Formula  Space group  Functional  Remark  Result
mercury tungsten bromide Hg2WBr8  P-1  r²SCAN+rVV10  -  field gradient Vzz (W) 22.9 ×10²¹ V/m²
ScCu6In6  Immm  r2SCAN  -  colour CIELAB (L*) 83; colour CIELAB (a*) -1; colour CIELAB (b*) -5; colour CIELAB (C*) 5
RbFeO6I  P312  MACE-MPA-0 (machine-learned potential)  without LO-TO splitting  highest zone-center phonon frequency 622 cm-1
rubidium actinium plutonium oxide Rb2AcPuO6  Fm-3m  r2SCAN  -  theoretical band gap 2.0 eV